{"compound": "tantalum tungsten carbide Ta5W2C5", "space_group": "I4/mmm", "method": "r2SCAN", "cell volume (Z = 2) [Å³]": 288.5, "volume per atom [Å³]": 12.02}